DFT results

compound	space group	theory	remark	result
orthorhombic Sc6Ru3Pd2	Immm	r2SCAN+SOC	-	conventional cell volume 396.4 Å³; number of formula units Z 2; volume per atom 18.02 Å³
Zr2Cu3Ga	R-3m	PET-OMat-S (machine-learned potential)	-	conventional cell volume (hexagonal axes) 281.8 Å³; number of formula units Z 3
monoclinic Zn3STe2	Cc	PBEsol	-	conventional cell volume (Z = 4) 589.6 Å³
hexagonal La12Ru36Si23B	P-6m2	r²SCAN	-	conventional cell volume (Z = 1) 1191 Å³
RuCu2Al	F-43m	PET-OMat-S (machine-learned potential)	-	conventional cell volume 206.1 Å³; number of formula units Z 4; volume per atom 12.88 Å³
cubic UFe4Al	F-43m	r²SCAN	doubtful	conventional cell volume 350.7 Å³; number of formula units Z 4
rhombohedral zinc dinitrate (Zn(NO3)2)	R-3	HSE06+D3	-	conventional cell volume (hexagonal axes) 307.3 Å³; number of formula units Z 3
cubic NbNi4Sb	F-43m	PBE	-	conventional cell volume (Z = 4) 322.1 Å³
tetragonal ScNb2Mn3	P4/mmm	r²SCAN	-	conventional cell volume (6 atoms) 103.4 Å³
orthorhombic LaCoC2	Amm2	optB88-vdW	-	conventional cell volume 109.9 Å³; number of formula units Z 2
rhombohedral HfZrNO	R3m	PBEsol	-	conventional cell volume (hexagonal axes) 139.4 Å³; number of formula units Z 3; volume per atom 11.62 Å³
Cu3AuAg2Zn8	Pm	PBEsol	-	conventional cell volume 203.3 Å³; number of formula units Z 1; volume per atom 14.52 Å³
orthorhombic ordered Sn0.75Si0.25	Imm2	PET-MAD-S 1.6 (machine-learned potential)	-	conventional cell volume 500.2 Å³; number of atoms in the cell 16; volume per atom 31.26 Å³
trigonal AuMgBi	P3m1	HSE06	-	conventional cell volume 71.94 Å³; number of atoms in the cell 3
tetragonal Li3MgCu2GaSi	P-4m2	r²SCAN	-	conventional cell volume 106.4 Å³; number of atoms in the cell 8
CoTi	Pm-3m	PBEsol	-	conventional cell volume 25.48 Å³; number of formula units Z 1
rhombohedral strontium diiodide (SrI2)	R-3m	r2SCAN+D3(BJ)	-	conventional cell volume (hexagonal axes) 825.7 Å³; number of atoms in the cell 18
hexagonal Hf6FeSb2	P-62m	r²SCAN	-	conventional cell volume 185.2 Å³; number of formula units Z 1
rhombohedral CdZnSSe	R3m	PBEsol	-	conventional cell volume (hexagonal axes) 282.8 Å³; number of formula units Z 3
PtIn2GeS5	P4/mmm	r2SCAN+rVV10	-	conventional cell volume 181.0 Å³; number of formula units Z 1
rhombohedral V3S2	R32	TPSS	-	conventional cell volume (hexagonal axes) 213.5 Å³; number of formula units Z 3
Ge3SSe2	P-3m1	PBE	-	conventional cell volume (6 atoms) 130.2 Å³
HgPdO3	Cmmm	r²SCAN	-	conventional cell volume (Z = 4) 250.2 Å³
rhombohedral SrAl2Bi2	R-3m	HSE06+D3	-	conventional cell volume (hexagonal axes) 454.2 Å³; number of formula units Z 3